Computed values

Ti3N in P6322 was studied in WC, where its cell volume (Z = 2) equals 108.5 Å³.
Within rVV10, Ne in Im-3m (remark: doubtful: two programs disagree under rVV10) is found to have a cell volume V (2 atoms) of 36.69 Å³.
Within GGA-PBEsol, RhCu2Ga in P4/mmm is found to have a unit cell volume (Z = 1) of 50.01 Å³.
TaNbAsP in Imm2 was studied in GGA-PBEsol, where its cell volume V (8 atoms) equals 130.6 Å³.